Computed values

K5Li2EuF10 (Pnma, No. 62)
functional: DFT-r2SCAN
per-axis rms displacement of K atoms from equilibrium at 298 K: 0.124 Å
per-axis rms displacement of Li atoms from equilibrium at 298 K: 0.112 Å
per-axis rms displacement of Eu atoms from equilibrium at 298 K: 0.084 Å
per-axis rms displacement of F atoms from equilibrium at 298 K: 0.124 Å